- Ba4ZrTi3O12 (I4mm): DFT (r2SCAN) n(O 2p) per atom summed over filled states 5.1, centroid of the occupied O 2p PDOS (E_VBM = 0) -2.05 eV
- CaLaMg4Ir2 (Amm2): DFT (r2SCAN) elastic tensor component C11 91.8 GPa, elastic tensor component C12 53.1 GPa, elastic tensor component C13 35.8 GPa, elastic tensor component C22 98.5 GPa, elastic tensor component C23 46.2 GPa, elastic tensor component C33 92.5 GPa